{"formula": "DySI", "sg": "No. 59", "case": "atomically thin sheet, 2 layers", "xc": "rVV10", "remark": "not the ground state", "work function Φ [eV]": 6.1}
{"formula": "Cu4Ga3FeS8", "sg": "No. 5", "xc": "PBEsol", "remark": "doubtful: it relaxed to a cell whose proportions differ from the given one's by over 8%", "near-Fermi-level density of states (DOS, window half-width ≈ 0.4 eV) [states/eV per atom]": 0.299, "near-E_F spin polarization [%]": -12.95, "highest spin magnetic moment among all atomic sites [μ_B]": 3.107}
{"formula": "Pb2Mg2S3Se", "sg": "R-3m", "xc": "PET-OMAD-S (machine-learned potential)", "ΔH_f [eV per atom]": -1.0}
{"formula": "Mn6FeGaO2", "sg": "No. 225", "xc": "vdW-DF-cx", "magnetic moment [μ_B/atom]": 1.9}
{"formula": "L21 VNi2Al", "xc": "AM05", "ΔH_f [eV per atom]": -0.4}
{"formula": "YbOCl", "sg": "R-3m", "case": "neutral Yb vacancy, Yb-rich", "xc": "r2SCAN+rVV10", "unrelaxed E_form [eV]": 13.79, "change in net magnetic moment [μ_B]": 0.0}
{"formula": "ZrNb5", "sg": "No. 65", "xc": "r2SCAN", "elastic constant C44 [GPa]": 8.7, "elastic constant C55 [GPa]": 18.4, "elastic constant C66 [GPa]": 45.4}
{"formula": "YAg2SbSe4", "sg": "No. 10", "xc": "r2SCAN", "remark": "without LO-TO splitting", "highest Γ-point phonon frequency [cm⁻¹]": 189}
{"formula": "BaZnGa2Sn", "sg": "Imm2", "xc": "r2SCAN", "λ at the reflectance dip [nm]": 610, "dip reflectance [%]": 56}
{"formula": "Ti2Pt2GeSn", "sg": "R3m", "xc": "LDA", "harmonic average of the effective mass of holes over crystal directions [m0]": 0.723, "G_Hill [GPa]": 63.97, "Young's modulus (Voigt–Reuss–Hill average) [GPa]": 170.3, "C11 [GPa]": 261.7, "C12 [GPa]": 124.8}
{"formula": "Cs3La3US8", "sg": "R-3m", "xc": "r2SCAN+rVV10", "Bader partial charge averaged over Cs sites [e]": 0.81, "Bader partial charge averaged over La sites [e]": 1.93, "Bader partial charge averaged over U sites [e]": 2.14, "Bader partial charge averaged over S sites [e]": -1.29}
{"formula": "BaMg2IrGa", "sg": "No. 123", "xc": "r2SCAN", "bulk/shear modulus ratio": 1.93, "v_l [km s⁻¹]": 4.20, "speed of sound (transverse waves) [km s⁻¹]": 2.33, "v_m [km s⁻¹]": 2.59, "θ_D [K]": 263, "κ_ph,min [W/(m K)]": 0.57}